First-principles data

With r2SCAN+rVV10, we obtain for InBa3As3 in Pnma a unit cell volume (Z = 4) of 931.8 Å³. With rev-vdW-DF2, we obtain for MoWSe2Te2 in P3m1 a unit cell volume of 136.9 Å³ and a number of formula units Z of 1. With GGA-PBEsol, we obtain for CuYC in P42/mmc a unit cell volume (Z = 2) of 92.63 Å³. With r²SCAN, we obtain for Be22Mo in Fd-3m a unit cell volume of 1544 Å³, a number of formula units Z of 8 and a volume per atom of 8.390 Å³. With GGA-PBE, we obtain for VMgO3 in Pm-3m a unit cell volume (Z = 1) of 52.56 Å³ and a volume per atom of 10.51 Å³. With r2SCAN+D3(BJ), we obtain for Y5Sc4In4 in I4/m a unit cell volume of 700.3 Å³ and a number of formula units Z of 2. With r²SCAN, we obtain for Zn12CuMn2 in Pmmm a unit cell volume (Z = 1) of 221.1 Å³. Calculations on CuMn2CsSb2 in I4mm with r2SCAN+rVV10 yield a unit cell volume of 313.1 Å³ and a number of atoms in the cell of 12. With r²SCAN, we obtain for Cu4Zn5 in I4/mmm a unit cell volume of 227.2 Å³, a number of formula units Z of 2 and a volume per atom of 12.62 Å³. Calculations on KAsHf2O6 in Amm2 with r²SCAN yield a unit cell volume (Z = 2) of 275.0 Å³. Calculations on SrGe4Se5 in Immm with HSE yield a unit cell volume (20 atoms) of 482.8 Å³ and a volume per atom of 24.14 Å³. With r2SCAN+SOC, we obtain for Ti2GeN in P63/mmc a unit cell volume (8 atoms) of 102.0 Å³ and a volume per atom of 12.75 Å³. Calculations on GeS2 in I41/amd with HISS yield a unit cell volume of 249.8 Å³, a number of atoms in the cell of 12 and a volume per atom of 20.82 Å³. With GFN1-xTB (tight binding), we obtain for MoTiS4 in P-6m2 (remark: doubtful: it relaxed to a cell whose proportions differ from the given one's by over 8%) a unit cell volume of 105.6 Å³ and a number of atoms in the cell of 6. With GGA-PBEsol, we obtain for Cs2OsO2Cl4 in C2/m a unit cell volume (18 atoms) of 475.1 Å³ and a volume per atom of 26.40 Å³. Calculations on Hg3Cd3Se2Te3S in Cm with Stillinger-Weber (force field) yield a unit cell volume of 723.5 Å³, a number of atoms in the cell of 24 and a volume per atom of 30.14 Å³.